Calculated properties

With GGA-PBEsol, we obtain for Y2RuCo (Fm-3m) an electronic density of states near the Fermi level (within about 0.2 eV) of 0.569 states/eV per atom, a mean carrier speed at the Fermi energy of 5.378 10⁵ m/s, a Hill-averaged shear modulus GH of 49.07 GPa, a polycrystalline Young's modulus (Hill) of 128.8 GPa, a second-order elastic constant C11 of 199.5 GPa and a second-order elastic constant C12 of 71.61 GPa.
With r2SCAN+U+rVV10, we obtain for MnOCl (P21/m) an average electron effective mass of 0.89 m_0.
Calculations on a sheet of PH4Br (P4/nmm) (1 layer) with HSE06+D3 yield a computed bandgap of 5.4 eV.
Calculations on YB3O6 (Pca2_1, no. 29) with r2SCAN+SOC yield an energy separation of the spin-split valence bands of 0.00 meV and a spin splitting of the conduction band of 0.00 meV.
With LDA, we obtain for barringerite (Fe2P) an isotropic modulus of rigidity of 119 GPa, a tensile modulus (isotropic) of 312 GPa, an isotropic Poisson ratio ν of 0.313, a second-order elastic constant C11 of 418 GPa, a second-order elastic constant C12 of 236 GPa and a second-order elastic constant C13 of 187 GPa.
With r²SCAN, we obtain for Zn2Sn2As3N (C2, no. 5) (at 600 K) a cutoff frequency for 50% of the phonon heat transport in 100 nm grains of 54 cm-1 and a cutoff frequency for 90% of the phonon heat transport in 100 nm grains of 112 cm-1.
With r²SCAN, we obtain for La2WO4(TeO3)2 (C2/c, no. 15) an elastic stiffness C11 of 109 GPa, an elastic stiffness C12 of 49.5 GPa, an elastic stiffness C13 of 65.7 GPa, an elastic stiffness C22 of 127 GPa, an elastic stiffness C23 of 75.1 GPa and an elastic stiffness C33 of 185 GPa.
With the study of adsorption in the RPA (on RPBE's orbitals and structures), we obtain for the (010) surface of HfRh6Al5 (Cmmm) a RPA energy of atop CO relative to its most stable non-atop site of -0.54 eV.